Computed values

compound, symmetry, system, functional, electron mobility at 900 K (AMSET) [cm2/V·s], second-best-axis μ_n at 900 K computed with AMSET [cm2/V·s], relative contribution of polar optical phonons to electron scattering in the pure crystal at 900 K [%], electron POP scattering rate at 900 K (undoped crystal) [per ps], "μ_e (n = 10¹⁹ cm⁻³, 900 K, AMSET) [cm2/V·s]", "electron conductivity σ_n at 900 K (10¹⁹ electrons/cm³, AMSET) [S/cm]"
ZnPdO2, P42/mmc, "temperature: 900, bands: hse06, carriers: electrons, doping: 19", "AMSET without the carriers' screening of phonons (r2SCAN's bands fitted to HSE06's, with spin-orbit coupling)", 4, 4, 91, 314.5, 4, 6